La8Ir3PdAu4 in R-3m, 193Ir Mössbauer spectrum
functional: DFT-r2SCAN
iridium isomer shift referenced to metallic iridium: 3.63 mm/s

Hf3Rh2Ir in P-3m1, 193Ir Mössbauer spectrum
functional: DFT-r2SCAN
iridium isomer shift referenced to metallic iridium: 2.17 mm/s

Sr2IrNbO6 in C2/m, 193Ir Mössbauer spectrum
functional: DFT-r2SCAN
iridium isomer shift referenced to metallic iridium: -2.00 mm/s

tetragonal Al2CoIr in P4/mmm, No. 123, iridium-193 Mössbauer spectra
functional: DFT-r2SCAN
iridium isomer shift referenced to metallic iridium: 0.10 mm/s

Y3IrPdAgIn3 in P-6, 193Ir Mössbauer spectrum
functional: DFT-r2SCAN
iridium isomer shift referenced to metallic iridium: 1.25 mm/s

tetragonal EuIrOsSi2 in I-4m2, No. 119, iridium-193 Mössbauer spectra
functional: DFT-r2SCAN
iridium isomer shift referenced to metallic iridium: 0.00 mm/s